Simulation summary

[r2SCAN+rVV10] cubic HfN (100) on a β-ZrMo₂O₈ (001) substrate: shortest interatomic distance across the interface = 1.99 Å, interface dipole Δ = -2.98 eV
[r2SCAN+rVV10] trigonal AlPO₄ (101̄0) on a cubic C (110) substrate, fit 2: shortest interatomic distance across the interface = 1.46 Å
[r2SCAN+rVV10] D03 LaMg₃ (110) on a rhombohedral B₆P (101̄1) substrate: shortest interatomic distance across the interface = 2.24 Å, interface dipole Δ = -1.84 eV
[r2SCAN+rVV10] P42/mnm MoO2(101) on C2/c CaAl4O7(110): shortest interatomic distance across the interface = 1.76 Å, interface dipole Δ = 0.09 eV
[r2SCAN+rVV10] cubic Fe (110) on a rhombohedral GeTe (112̄0) substrate: shortest interatomic distance across the interface = 2.35 Å, interface dipole Δ = 0.26 eV
[r2SCAN+rVV10] cubic Si (111) on a hexagonal Si₃N₄ (0001) substrate: shortest interatomic distance across the interface = 1.84 Å
[r2SCAN+rVV10] Fm-3m Co2FeAl(110) on Fd-3m MgAl2O4(110): shortest interatomic distance across the interface = 1.88 Å, interface dipole Δ = 0.26 eV
[r2SCAN+rVV10] cubic ZrMo₂ (110) on a cubic CsH (110) substrate: shortest interatomic distance across the interface = 2.00 Å, interface dipole Δ = 3.11 eV